DFT results

Compound	Space group	Functional	Remark	Result
BaRuB	P4/nmm	DFT (r2SCAN)	the magnetic order is undecided	magnetic moment 0.74 μB/formula unit
CsRh4Pb4	I4/m	DFT (PBE)	-	total magnetic moment 0.00 μB per formula unit
K4CaNi3F12	Cmmm	DFT (r2SCAN)	another spin order may be lower	net magnetic moment 2.0 μB/formula unit
Pt6Cu2Zn	P-31m	DFT (r2SCAN)	-	total spin moment 0.00 μB/formula unit
Co17Al15	P4/mmm	DFT (r2SCAN)	-	magnetic moment 0.00 μB per formula unit
Hf2TiN3	I4/mmm	DFT (r2SCAN)	-	total spin moment 0.00 μB/formula unit
Cs2NiBr5	I4mm	HLE16	-	total magnetic moment 1.00 μB/formula unit
BaReO4Br	Pmn2_1	DFT (r2SCAN)	-	magnetic moment 0.00 μB per formula unit
Cs2SrCaBr6	C2/m	optB86b-vdW	-	magnetic moment 0.00 μB/formula unit
FeMn2CoNi8	P-31m	DFT (PBEsol)	another spin order may be lower	net moment per formula unit 13.41 μB
AcIrIn5	P4/mmm	DFT (r2SCAN)	-	magnetic moment 0.00 μB per formula unit
SrVF6	Fm-3m	DFT (LDA)	-	total spin moment per formula unit 1.00 μB